Simulation summary

At the r²SCAN level, Ba31O30(OH)Br in P1 shows a unit-cell volume (Z = 1) of 1377 Å³.
According to r²SCAN, CaPbW2O8 in I-4, tetragonal has a unit-cell volume of 337.7 Å³ and a number of formula units Z of 2.